Calculated properties

We ran hybrid DFT (HSE06) on BaSnTeO6 in P312, #149 and found that its theoretical E_g^dir is 4.65 eV and its bandgap calculated with spin–orbit coupling (SOC) is 4.56 eV. We ran DFT (r2SCAN) on a CaLa2GeO6(112) slab in P21/c, #14 and found that its surface IP is 5.75 eV. When Ag2CuCoF6 in P21/c, #14 is calculated with r2SCAN+U, the principal EFG component V_zz at the Co site is 9.43 ×10²¹ V/m², the EFG asymmetry (Co) is 0.29, the Co NQCC (absolute value) is 95.7 MHz and the highest-frequency Co NQR line is 20.3 MHz. When Pd(AsF6)2 in P-1, #2 is calculated with hybrid DFT (HSE06), the theoretical E_gap is 2.97 eV. When the CoSi2(110)/Mo2C(010) interface is calculated with r2SCAN+rVV10, the work of separation W_sep is 4.10 J m-2, the smallest cross-interface atomic separation is 1.90 Å and the ΔΦ (film relative to the substrate) is 0.656 eV. When trirutile-type lithium hexafluorogermanate is calculated with DFT (r2SCAN), the electron effective mass is 0.86 m₀. We ran hybrid DFT (HSE06) on Ag2MnCO2F6 in C2/m, #12 and found that its theoretical E_gap is 3.02 eV. When GdP5 in P21/m, #11 (at 300 K) is calculated with DFT (r2SCAN), the force from third-order IFCs as % of that from second-order IFCs at classical thermal displacements is 16, the 100 × τ_4ph⁻¹/τ_total⁻¹ for heat-carrying modes is 3 and the tunnelling contribution as a percentage of thermal conductivity is 1. When ZrTaGaC in P-6m2 is calculated with DFT (r2SCAN), the principal EFG component V_zz at the Zr site is 3.14 ×10²¹ V/m², the EFG asymmetry (Zr) is 0.00, the Zr NQCC (absolute value) is 13.4 MHz, the highest-frequency Zr NQR line is 4.01 MHz, the principal EFG component V_zz at the Ta site is 3.75 ×10²¹ V/m² and the EFG asymmetry (Ta) is 0.00. When C4HN5 in P21/c, #14 (+1.5% uniaxial strain along [100], other dimensions held) is calculated with GW (G₀W₀@PBEsol), the theoretical E_gap is 6.69 eV. We ran PET-MAD-S 1.6 (machine-learned potential) on a CaCuBi(110) slab in F-43m, #216 (9.3 Å film) and found that its surface energy is 0.80 J m-2. We ran DFT (r2SCAN) on Ca4Mg3Cu2 in C2/m, #12 and found that its partial DOS of Ca 3d states at E_F per eV and Ca atom is 0.69 and its partial DOS of Cu 3d states at E_F per eV and Cu atom is 0.061.